Crystal	Theory	Direct absorption edge (α = 10 μm⁻¹) [eV]	Direct absorption coefficient at 589 nm [per μm]	Ideal PCE at 0.5 μm absorber thickness (direct transitions only) [%]
cubic double perovskite TaBiBa2O6	r²SCAN shifted to the HSE06 gap	4.22	0.00	0.3